DFT results

When AuCoLa₂N (P4/mmm) is calculated with r2SCAN, the modulus of elasticity in shear is 42.1 GPa, the Young's modulus is 111 GPa, the ν is 0.32, the D_calc is 8.88 g/cm^3, the bulk modulus of elasticity is 100 GPa and the A^U is 0.79.

When diiron nitride (Fe₂N) (P-1) is calculated with r2SCAN, the modulus of elasticity in shear is 77.8 GPa, the Young's modulus is 203 GPa, the ν is 0.30, the D_calc is 6.81 g/cm^3, the bulk modulus of elasticity is 169 GPa and the A^U is 0.12. When Fe2N (phase not stated) is measured, the density is 7.08 g/cm³ (X-ray density). When Fe2N (ζ, Pbcn) is measured, the bulk modulus is 162 GPa.

We ran r²SCAN+rVV10 on TiTeSe₄ (C2/m) and found that its modulus of elasticity in shear is 18.3 GPa, its Young's modulus is 46.3 GPa, its ν is 0.26, its D_calc is 5.31 g/cm^3, its bulk modulus of elasticity is 26.3 GPa and its A^U is 5.9.

We ran r²SCAN+U on VMgP₂O₇ (P-1) and found that its modulus of elasticity in shear is 57.0 GPa, its Young's modulus is 140 GPa, its ν is 0.23, its D_calc is 3.41 g/cm^3, its bulk modulus of elasticity is 79.6 GPa and its A^U is 1.1.

We ran r2SCAN on W7Re2B4C7 (P3m1) and found that its modulus of elasticity in shear is 297 GPa and its Young's modulus is 710 GPa.

We ran r2SCAN on Cu₃Ni₅Mn₂Gd₂ (R3m) and found that its modulus of elasticity in shear is 56 GPa and its Young's modulus is 147 GPa.

When alpha-thorium dicarbide is calculated with r2SCAN, the modulus of elasticity in shear is 52 GPa and the Young's modulus is 136 GPa.

When AuV₃C₂ (P-3m1) is calculated with r2SCAN, the modulus of elasticity in shear is 102 GPa and the Young's modulus is 265 GPa.

When NdRbTe₂ (R-3m) is calculated with r²SCAN+rVV10, the modulus of elasticity in shear is 18.1 GPa, the Young's modulus is 45.1 GPa, the ν is 0.25, the D_calc is 5.18 g/cm^3, the bulk modulus of elasticity is 30.0 GPa and the A^U is 1.1.

We ran r2SCAN on Rh₂PrGe₂ (I4/mmm) and found that its modulus of elasticity in shear is 71.5 GPa, its Young's modulus is 181 GPa, its ν is 0.27, its D_calc is 8.94 g/cm^3, its bulk modulus of elasticity is 130 GPa and its A^U is 0.34.

When ZnAg₂Pd₃ (Cmmm) is calculated with r2SCAN, the modulus of elasticity in shear is 38.2 GPa, the Young's modulus is 105 GPa, the ν is 0.38, the D_calc is 10.8 g/cm^3, the bulk modulus of elasticity is 142 GPa and the A^U is 6.0.

When FeDyGe₂ (P2₁/m) is calculated with r2SCAN, the modulus of elasticity in shear is 42.3 GPa, the Young's modulus is 111 GPa, the ν is 0.31, the D_calc is 8.33 g/cm^3, the bulk modulus of elasticity is 94.3 GPa and the A^U is 0.35.

When Al₃Ge (Pm-3m) is calculated with r2SCAN, the modulus of elasticity in shear is 13.1 GPa, the Young's modulus is 37.3 GPa, the ν is 0.42, the D_calc is 3.86 g/cm^3, the bulk modulus of elasticity is 81.2 GPa and the A^U is 4.2.

When ScPdAuZn (F-43m) is calculated with r2SCAN, the modulus of elasticity in shear is 27.9 GPa, the Young's modulus is 78.0 GPa, the ν is 0.40, the D_calc is 10.4 g/cm^3, the bulk modulus of elasticity is 129 GPa and the A^U is 2.3.

When Zn₃Au₂CuHfSc₂ (Amm2) is calculated with r2SCAN, the modulus of elasticity in shear is 38.2 GPa, the Young's modulus is 103 GPa, the ν is 0.35, the D_calc is 9.85 g/cm^3, the bulk modulus of elasticity is 117 GPa and the A^U is 2.5.

When Bi₄Sc₅Se (R-3m) is calculated with r2SCAN, the modulus of elasticity in shear is 39 GPa and the Young's modulus is 98 GPa.

We ran r2SCAN on AuCuCa₂As₂ (P-6m2) and found that its modulus of elasticity in shear is 37.5 GPa, its Young's modulus is 95.2 GPa, its ν is 0.27, its D_calc is 6.39 g/cm^3, its bulk modulus of elasticity is 63.1 GPa and its A^U is 0.54.

We ran r2SCAN on PdNi₂Si₂ (P4/mbm) and found that its modulus of elasticity in shear is 73.6 GPa, its Young's modulus is 197 GPa, its ν is 0.34, its D_calc is 7.82 g/cm^3, its bulk modulus of elasticity is 202 GPa and its A^U is 0.26.

When Rh₂La₉Te₇ (Immm) is calculated with r²SCAN+rVV10, the modulus of elasticity in shear is 27 GPa and the Young's modulus is 70 GPa.

When TcLi₄H₅ (I4/m) is calculated with r2SCAN, the modulus of elasticity in shear is 37.5 GPa, the Young's modulus is 91.1 GPa, the ν is 0.22, the D_calc is 2.69 g/cm^3, the bulk modulus of elasticity is 51.0 GPa and the A^U is 2.9.

We ran r2SCAN on LiMgInO3 (Imm2) and found that its modulus of elasticity in shear is 88 GPa and its Young's modulus is 218 GPa.

When La2CoTi3O10 (I-4m2) is calculated with r²SCAN+U, the modulus of elasticity in shear is 74.5 GPa, the Young's modulus is 192 GPa, the ν is 0.29, the D_calc is 5.35 g/cm^3, the bulk modulus of elasticity is 144 GPa and the A^U is 0.89.

We ran r²SCAN+rVV10 on Au₃Sb₂F₁₈ (P2₁/c) and found that its modulus of elasticity in shear is 10.8 GPa, its Young's modulus is 29.0 GPa, its ν is 0.34, its D_calc is 6.10 g/cm^3, its bulk modulus of elasticity is 28.9 GPa and its A^U is 1.9.

We ran r²SCAN+rVV10 on Ba2(O2)F2 (C2/m) and found that its modulus of elasticity in shear is 31 GPa and its Young's modulus is 81 GPa.

When MoWLaSi₂C (Pmmm) is calculated with r2SCAN, the modulus of elasticity in shear is 115 GPa, the Young's modulus is 285 GPa, the ν is 0.24, the D_calc is 8.23 g/cm^3, the bulk modulus of elasticity is 178 GPa and the A^U is 0.23.

When BaB₈ (P4/mmm) is calculated with r2SCAN, the modulus of elasticity in shear is 114 GPa and the Young's modulus is 272 GPa.

We ran r2SCAN on ScBi₂CaO₆ (R3) and found that its modulus of elasticity in shear is 41.8 GPa, its Young's modulus is 112 GPa, its ν is 0.34, its D_calc is 6.88 g/cm^3, its bulk modulus of elasticity is 109 GPa and its A^U is 0.23.

When Co₄ZrGe₂ (P4₂/mnm) is calculated with r2SCAN, the modulus of elasticity in shear is 59.8 GPa, the Young's modulus is 161 GPa, the ν is 0.34, the D_calc is 8.36 g/cm^3, the bulk modulus of elasticity is 172 GPa and the A^U is 2.5.

We ran r²SCAN+U on Ba2Eu3Cu2Mn2O12 (I4/mmm) and found that its modulus of elasticity in shear is 76.0 GPa, its Young's modulus is 192 GPa, its ν is 0.27, its D_calc is 7.27 g/cm^3, its bulk modulus of elasticity is 133 GPa and its A^U is 0.22.

We ran r2SCAN on La2NiSi2 (C2/m) and found that its modulus of elasticity in shear is 40.1 GPa, its Young's modulus is 101 GPa, its ν is 0.27, its D_calc is 5.81 g/cm^3, its bulk modulus of elasticity is 71.0 GPa and its A^U is 0.29.

We ran r2SCAN on tin tetrafluoride (SnF₄) (I4₁/amd) and found that its modulus of elasticity in shear is 44.0 GPa, its Young's modulus is 112 GPa, its ν is 0.27, its D_calc is 5.48 g/cm^3, its bulk modulus of elasticity is 66.6 GPa and its A^U is 2.2. When SnF4 (tetragonal, I4/mmm) is measured, the density is 4.78 g/cm³ (298 K).

We ran r²SCAN+rVV10 on ordered Cd₀.₇₅Zn₀.₂₅O (Pmn2₁) and found that its modulus of elasticity in shear is 18 GPa and its Young's modulus is 53 GPa.